Calculated properties

According to DFT-r2SCAN, Au2Pd3B [Immm] has a C44 of 23.3 GPa, a C55 of 13.5 GPa and a C66 of 27.3 GPa.
According to r2SCAN+U, FeSiP3O11 [R-3c] has an AFM ordering temperature (T_N) of 4.3 K, a mean-field estimate of the ordering temperature of 6.1 K, a Curie–Weiss θ of -6.4 K, a magnon bandwidth of 0.63 meV and a maximum magnon propagation speed of 0.33 km s⁻¹.
At the r2SCAN with HSE06 band edges level, a Ge-on-Ga substitution in Ga3Os [P42/mnm] (Wyckoff position 8j (0.35, 0.35, 0.27)) shows a charge-state transition level (0/+1) referenced to the VBM of 1.14 eV and a donor ionization energy (0/+1) of 0.01 eV.
According to r2SCAN with HSE06 band edges, a La-on-Sr substitution in TiSrO3 [Imma] (at the defect's most favorable μ limit) (remark: By its imaginary polar vibration the perfect crystal would distort at 0 K, and these numbers are for the undistorted form) has a defect formation enthalpy with the Fermi energy at midgap of -1.56 eV.
At the DFT-r2SCAN level, ZnIr3Sr2Si4 [P-4m2] shows a C11 of 170 GPa, a C12 of 106 GPa, a C13 of 108 GPa, a C33 of 185 GPa, a C44 of 64.7 GPa and a C66 of 24.8 GPa.
According to DFT-PBEsol, Ca2Sr2Rb3CsAs4 [Fmm2] (at p = 1 GPa) has a frequency of the lowest Γ-point optical mode (negative values denote imaginary frequencies) of 33.21 1/cm.
According to G0W0 from r2SCAN, CaAl2Si2 [P-3m1] has a G0W0 quasiparticle lifetime of electrons 2 eV above the Fermi level of 13.1 fs, an inelastic mean free path of electrons at 2 eV from one-shot GW of 8.3 nm, an inelastic mean free path of electrons at 5 eV from one-shot GW of 2.03 nm, an inelastic lifetime τ of 2 eV holes in the G0W0 approximation of 8.7 fs and a G0W0 hole inelastic mean free path at 2 eV of 5.0 nm.
At the r2SCAN with HSE06 band edges level, Ti on the Bi site in Ti3Bi4O12 [Pc] (2a (0.45, 0.25, 0.74)) shows a number of unpaired electrons per defect of charge +1 of 0.00 and a number of unpaired electrons per defect of charge 0 of 1.
At the DFT-PBEsol level, PdLa2Mg2 [I4/mmm] (+3% biaxial strain parallel to (001), zero out-of-plane strain) shows a frequency of the lowest Γ-point optical mode (negative values denote imaginary frequencies) of 43.49 1/cm.
According to r2SCAN with HSE06 band edges, Hf vacancy in HfZr3O8 [P1] (remark: further charges may be stable) has a number of unpaired electrons per defect of charge +2 of 0.00, a number of unpaired electrons per defect of charge +1 of 1, a number of unpaired electrons per defect of charge 0 of 0.00, a number of unpaired electrons per defect of charge -1 of 1, a number of unpaired electrons per defect of charge -2 of 0.00 and a number of unpaired electrons per defect of charge -4 of 0.00.
According to DFT-r2SCAN, NiLu [Pnma] has a reflectance (λ = 450 nm) of 54 %, a reflectance (λ = 550 nm) of 57 %, a reflectance (λ = 633 nm) of 59 % and a reflectance (λ = 650 nm) of 59 %.
At the DFT-r2SCAN level, Ga3Cu2Hf2 [Cmcm] shows an interband ε_2 at 0.5 eV of 45, an interband ε_2 at 0.75 eV of 47, an interband ε_2 at 1 eV of 44, an interband ε_2 at 1.25 eV of 26, an interband ε_2 at 1.5 eV of 22 and an interband ε_2 at 2 eV of 22.